PBEsol predicts that hexagonal Ni$_{2}$YGe in P6$_{3}$/mmc has a lowest zone-centre optic mode frequency (negative when imaginary) of 84.78 cm^-1, a phonon contribution to the basal-plane electrical resistivity at 300 K of 12.86 μΩ cm, a phonon resistivity ρ$_{ph}$ parallel to c at T = 300 K of 29.68 μΩ cm, a total EPC strength λ of 0.381 and a 300 K electron mean free path of 6.705 nm.
r2SCAN gives orthorhombic RuUB$_{4}$ in Cmmm a N_6d(E$_{F}$) of U in states/(eV·U atom) of 0.19, a N_5f(E$_{F}$) of U in states/(eV·U atom) of 1.86, a N_4d(E$_{F}$) of Ru in states/(eV·Ru atom) of 0.60 and a N_2p(E$_{F}$) of B in states/(eV·B atom) of 0.085.
HSE06 predicts that Mn4Nb2O9 in P-3c1 has a calculated min. direct gap of 3.42 eV.
r2SCAN gives hexagonal Fe$_{3}$Ta in P6$_{3}$/mmc a ΔH$_{f}$ of 0.15 eV atom⁻¹.
PET-OMAD-S (machine-learned potential) predicts that tetragonal Al$_{5}$RhNb in P4/mmm has a C$_{44}$ of 72.27 GPa, a Poisson's ratio (Voigt–Reuss–Hill average) of 0.279, a polycrystalline longitudinal sound velocity of 6.527 km s⁻¹, a shear sound speed (polycrystalline) of 3.615 km s⁻¹ and an elastic Debye temperature θ$_{D}$ of 476.5 K.
r2SCAN+rVV10 gives hexagonal TaKSe$_{3}$ in P6$_{3}$/mmc a net magnetic moment μ of 0.00 μ_B/atom.
rev-vdW-DF2 gives β-tellurium monoiodide a binding energy E$_{b}$ between chains of 265 meV/Å and a ΔE (isolated chain − lowest-energy solid) of 265 meV/Å.
r2SCAN+rVV10, against HSE06's band edges predicts that an Al interstitial (Al$_{\mathrm{i}}$) in α-gallium telluride has a deepest defect level measured from the nearest band edge of 0.06 eV.
PBEsol gives tetragonal NiRh$_{4}$Zr$_{3}$ in P4/mmm (remark: doubtful: the average over energy may be far from the value at the Fermi level itself, and can even change the other way) a DOS within ~0.2 eV of E$_{F}$ of 0.587 states/eV per atom.
r2SCAN with HSE06 band edges gives a vacancy on the Al sublattice (V$_{\mathrm{Al}}$) in monoclinic strontium dialuminate in C2/c (site (0.12, 0.44, 0.77), multiplicity 8, Wyckoff letter f) a (-/2-) level relative to the valence band maximum of 1.63 eV, a (-/2-) level's depth below the conduction band minimum of 3.92 eV, a (2-/3-) level relative to the valence band maximum of 3.31 eV and a (2-/3-) level's depth below the conduction band minimum of 2.23 eV.
r2SCAN predicts that cubic Mo$_{4}$GaS$_{8}$ in F-43m has a log-log slope of magnetic moment versus volume of 0.49 and a B of 97.5 GPa.
PET-OMAD-S (machine-learned potential) gives tetragonal ZrCu$_{4}$Te$_{4}$ in I-42m a lowest zone-centre optic mode frequency (negative when imaginary) of 57.74 cm^-1.
HSE06 + spin-orbit coupling gives mobile electrons in tetragonal silver orthosilicate in P4$_{2}$/n a Seebeck coefficient S at T = 300 K and doping concentration 1e+18 cm⁻³ of -463 μV K⁻¹, a Seebeck coefficient S at T = 300 K and doping concentration 1e+19 cm⁻³ of -268 μV K⁻¹, a Seebeck coefficient S at T = 300 K and doping concentration 1e+20 cm⁻³ of -102 μV K⁻¹ and a Seebeck coefficient S at T = 300 K and doping concentration 1e+21 cm⁻³ of -27 μV K⁻¹.
r2SCAN+rVV10 gives Ta3VMoSe10 in R3m a net magnetic moment μ of 0.21 μ_B/atom.
r2SCAN gives monoclinic potassium lutetium diphosphate in P2$_{1}$/c an energy above the convex hull of 0.0 meV per atom, a cohesive energy of 5.79 eV atom⁻¹ and a density of 3.85 g cm⁻³.
HSE06 + spin-orbit coupling gives MgAgAs-type SnAuSc an intrinsic conductivity per unit relaxation time (σ/τ) at T = 300 K of 0.13 ×10¹⁸ per Ω m s, an intrinsic conductivity per unit relaxation time (σ/τ) at T = 600 K of 1.7 ×10¹⁸ per Ω m s and an intrinsic conductivity per unit relaxation time (σ/τ) at T = 900 K of 5.0 ×10¹⁸ per Ω m s.
r2SCAN gives Fe2Pd3Pt in Cmmm an electric field gradient (EFG) V$_{zz}$ at iron nuclei of 4.73 ×10²¹ V/m² and a (V$_{xx}$ − V$_{yy}$)/V$_{zz}$ at the Fe site of 0.19.
r2SCAN shifted to the HSE06 gap gives triclinic cadmium pyroborate in P-1 a principal refractive index at 589 nm (33° from a) of 1.72, a RI at 589 nm (vibration direction 27° from b) of 1.79 and a principal index of refraction at λ = 589 nm with vibration direction 26° from c of 1.81.
r2SCAN gives Sc2Zr4Ga3C3 in C2/c a volume per atom of 17.1 Å³ per atom.
HSE06 gives Rb2PaO4 in I4/mmm a highest O on-site moment magnitude within atom-centered spheres of 0.32 Bohr magnetons and a highest Pa on-site moment magnitude within atom-centered spheres of 0.13 Bohr magnetons.
PBEsol+DMFT at 600 K with a fixed double counting gives Ti7CrAl24 in P4/mmm (double counting: fixed, bands: pbesol, kelvin: 600) a smaller of the magnetic-ion shares of the valence and conduction band edge states in DMFT, taken as 0 when no gap exists or a wide band sets it of 0.00 %.
HSE06 predicts that triclinic Rb$_{10}$MnGa$_{3}$Al$_{6}$O$_{24}$H$_{4}$ in P1 has a calculated min. direct gap of 1.62 eV and a calculated band gap with SOC of 1.60 eV.
HSE06 + spin-orbit coupling predicts that mobile electrons in orthorhombic YBa$_{4}$SbO$_{8}$ in Cmmm has a (PF/τ)_max (300 K) of 3.1 ×10¹⁰ W/(m K² s), a (PF/τ)_max (600 K) of 9.3 ×10¹⁰ W/(m K² s) and a (PF/τ)_max (900 K) of 18 ×10¹⁰ W/(m K² s).
r2SCAN gives Ca2Ni3P4 in P-4m2 a mean atoms-in-molecules (AIM) basin volume for Ca of 12.0 Å^3, a mean atoms-in-molecules (AIM) basin volume for Ni of 12.4 Å^3 and a mean atoms-in-molecules (AIM) basin volume for P of 19.1 Å^3.